Formula & Space group & Method & Magnetic moment [μB/formula unit] \\
\hline
Pd5P & Cmcm, orthorhombic & r2SCAN & 0.00 \\
GaKGe4Se10 & I-4, tetragonal & r2SCAN+rVV10 & 0.00 \\
CoAs2 & Fdd2, orthorhombic & r2SCAN & 0.00 \\
Al2Ir2Co2TiHf & P-4m2, tetragonal & r2SCAN & 0.00 \\